Computed values

Formula & Symmetry & Theory & Unit-cell volume [Å³] & Number of atoms in the cell \\
\hline
NaSmAu5Al6 & I4mm & r²SCAN & 509.1 & 26 \\